compound  symmetry  case  theory  remark  result  experiment
ScAl7N8  Cm  Al vacancy, site 2a at 0.51 0 0.01  r2SCAN with HSE06 band edges  further charges may be stable  PL FWHM (300 K, electron capture, initial charge -2) 0.59 eV  -
GaSc₃InN₅  Imm2  -  optB88-vdW  -  theoretical VBM–CBM gap 1.18 eV  -
C₄H₁₂Br₄CuN₂  C2/c  -  r2SCAN+rVV10  -  energy above hull (E_hull) 109 meV per atom; cohesive energy per atom 3.73 eV/atom; volumetric mass density 2.74 g/cm^3  -
TlI-type SnS  -  -  HSE06 with spin–orbit coupling  -  intrinsic S at 300 K 270 uV/K; intrinsic S at 600 K 126 uV/K; intrinsic S at 900 K 69 uV/K  -
OsAsSe  P2₁/c  -  r2SCAN meta-GGA  -  energy above hull (E_hull) 23 meV per atom; cohesive energy per atom 4.80 eV/atom; volumetric mass density 10.68 g/cm^3; formation energy E_f calculated with spin–orbit coupling (SOC) -0.283 eV/atom  density = 10.77 g/cm³ (arsenopyrite type, 298 K, X-ray density)
Sc2PbZrO6  R3  -  RPA@r2SCAN  -  formation energy -3.21 eV/atom  -
Ba₅Ga₅Sb  P6̄m2  -  r2SCAN meta-GGA  -  imaginary part of the dielectric constant due to interband transitions at 0.5 eV 20; imaginary part of the dielectric constant due to interband transitions at 0.75 eV 11; imaginary part of the dielectric constant due to interband transitions at 1 eV 21; imaginary part of the dielectric constant due to interband transitions at 1.25 eV 28; imaginary part of the dielectric constant due to interband transitions at 1.5 eV 27; imaginary part of the dielectric constant due to interband transitions at 2 eV 17  -
AgAuS₂  P2₁/c  -  r2SCAN meta-GGA  -  energy above hull (E_hull) 0.0 meV per atom; cohesive energy per atom 3.17 eV/atom; volumetric mass density 7.39 g/cm^3; formation energy E_f calculated with spin–orbit coupling (SOC) -0.135 eV/atom  -
AgCrGeS₃  Cmcm  -  HSE06 hybrid DFT  -  theoretical smallest direct band-gap energy E_g,dir 1.80 eV  -
HfSiS(001) contact on CdZnTe₂(100) [zincblende (110)]  -  -  r2SCAN+rVV10 with HSE06 band edges  this method failed a lab check: a barrier's change between two metals on one substrate  electron injection barrier 0.83 eV; hole injection barrier 0.70 eV  -
Ag₂CdGeTe₂Se₂  C2  -  r2SCAN+rVV10  -  volume per atom 28.8 Å3/atom  -
Cs₃TiS₃  P2₁/c  -  r2SCAN+rVV10  -  volume per atom 33.9 Å3/atom  -